Computed values

Crystal, Space group, Functional, E_f [eV/atom]
Pt3Se2I2, R3m, PBE, -0.13
KLi2Sb, Pmmn, PBE, -0.58